- Ge₃NiPt₂ (C2/m): r²SCAN color coordinate L* 80, a* value 0.00, CIELAB yellow-blue coordinate b* 2, C* (CIELAB color) 2
- F₆GdHgNa (P3): r2SCAN + spin-orbit coupling spin magnetization 0.72 T
- Ba₂FO₃Sc (I4mm), vacant O site (Va_O), site 4b at 0 0.5 0.14: DD-RSH-CAM (remark: further charges may be stable) (+1/+2) double donor level above the valence band 3.82 eV, (+1/+2) double donor level below the conduction band 2.68 eV, (0/+1) donor level above the valence band 4.89 eV, donor ionization energy (0/+1) 1.61 eV
- LaRuZn₄ (Cmmm): r²SCAN average Bader charge of La 1.33 e, average Bader charge of Ru -0.94 e, average Bader charge of Zn -0.10 e
- Li(110) deposited on LaScO₃(001): r2SCAN+rVV10 interfacial distance 1.43 angstrom
- C10H20CaN2O8S2 (P-1), (100) surface, ending in O over H (out of OH), half a plane of H, S, C, H, O (out of OH), 2 H, O, C and H: r2SCAN+rVV10 surface energy σ 0.32 J/m^2
- In4SnS8 (R3m): HSE computed bandgap energy 1.25 eV; vs expt.: In4SnS8 (cubic, Fd-3m): optical gap = 2.08 eV (powder, 298 K, diffuse reflectance Tauc plot)
- AlMn₂Zn (P4/mmm): r²SCAN magnetic moment 0.00 μ_B/atom